When Rb<sub>2</sub>WO<sub>4</sub> (C2/m) is calculated with PET-MAD-S 1.6+D3(BJ) (machine-learned potential), the volume of the unit cell (Z = 4) is 557.7 Å³.

When AgZnSbO<sub>4</sub> (I-4) is calculated with MACE-MPA-0 (machine-learned potential), the cell volume (14 atoms) is 245.9 Å³ and the volume per atom is 17.57 Å³.

When BaSrTi2O6 (Fm-3m) is calculated with rigid-ion Morse (force field), the unit cell volume (40 atoms) is 498.5 Å³ and the volume per atom is 12.46 Å³.

When NiAs-type NiTe (P6<sub>3</sub>/mmc) is calculated with r2SCAN meta-GGA, the unit cell volume is 73.96 Å³ and the number of atoms in the cell is 4.

When ScCd<sub>5</sub> (Cmmm) is calculated with r2SCAN meta-GGA, the conventional cell volume (Z = 2) is 255.6 Å³ and the volume per atom is 21.30 Å³.

When C2N2H5Cl (Cmc21) is calculated with r²SCAN+D3(BJ), the conventional cell volume is 424.7 Å³ and the number of atoms in the cell is 40.

We ran PET-OMAD-S (machine-learned potential) on CaSi<sub>2</sub> (I4<sub>1</sub>/amd) and found that its volume of the unit cell is 239.4 Å³ and its number of formula units Z is 4.

When Ge2SiSe6 (C2/c) is calculated with r²SCAN+rVV10, the conventional cell volume (Z = 4) is 959.8 Å³.

When Nb<sub>6</sub>Co<sub>3</sub>NiSi<sub>2</sub> (R-3m) is calculated with r2SCAN meta-GGA, the cell volume V (hexagonal axes, Z = 6) is 1038 Å³.

When W12C12H (P-6m2) is calculated with r2SCAN meta-GGA, the cell volume is 252.2 Å³ and the number of atoms in the cell is 25.

When Co<sub>2</sub>Ag<sub>2</sub>Ru (I4mm) is calculated with PET-OMat-S (machine-learned potential), the unit cell volume (10 atoms) is 142.0 Å³ and the volume per atom is 14.20 Å³.

When AlTaO<sub>4</sub> (C2/m) is calculated with DFT (PBE), the unit cell volume (Z = 4) is 291.2 Å³.

We ran r2SCAN meta-GGA on HfPdCuIn (F-43m) and found that its cell volume V is 268.8 Å³ and its number of formula units Z is 4.

We ran DFT (PBEsol) on TaMnB<sub>4</sub> (Pmmm) and found that its cell volume V (6 atoms) is 50.20 Å³.

When RbBiZrS4 (Pmc21) is calculated with r²SCAN+rVV10, the volume of the unit cell (Z = 4) is 713.4 Å³.

We ran r2SCAN meta-GGA on NiPd2Sn6 (P-3m1) and found that its cell volume V is 196.6 Å³ and its number of atoms in the cell is 9.